DFT results

According to r²SCAN, HfN27V26 [P-6m2, No. 187] has a cell volume of 466.6 Å³ and a number of formula units Z of 1.
According to SevenNet-l3i5 (machine-learned potential), Ta3Mn5Co3Zn [P3m1] has a cell volume (12 atoms) of 153.7 Å³.
At the r²SCAN level, AgCaLaSi2 [Cmcm, No. 63] shows a cell volume (20 atoms) of 471.6 Å³.
According to r²SCAN, Ag2Li4Mg2Na3SrTe8 [C2, No. 5] has a cell volume of 1123 Å³ and a number of atoms in the cell of 40.
According to r2SCAN+rVV10, zirconium disulfide [P6_3mc, No. 186] has a cell volume (6 atoms) of 138.8 Å³.
According to r²SCAN, Ag3Se4Ta [P-43m, No. 215] has a cell volume (Z = 1) of 241.9 Å³ and a volume per atom of 30.24 Å³.
According to MACE-MPA-0+D3(BJ) (machine-learned potential), Y2AlGaO6 [P21/c] has a cell volume (20 atoms) of 214.6 Å³.
At the r2SCAN+rVV10 level, Cs5Pb3F15 [P63mc] shows a cell volume (Z = 2) of 932.0 Å³ and a volume per atom of 20.26 Å³.
According to LDA, C7Si [R3m] has a cell volume (hexagonal axes, 24 atoms) of 158.7 Å³ and a volume per atom of 6.613 Å³.
At the GGA-PBEsol level, silver shows a cell volume of 66.63 Å³ and a number of atoms in the cell of 4.
At the PET-MAD-S 1.6+D3(BJ) (machine-learned potential) level, tantalum nitride [I4_1md, No. 109] shows a cell volume of 84.98 Å³, a number of formula units Z of 4 and a volume per atom of 10.62 Å³.
According to BEEF-vdW, zirconium tetrachloride [P2/c, No. 13] has a cell volume (10 atoms) of 307.7 Å³.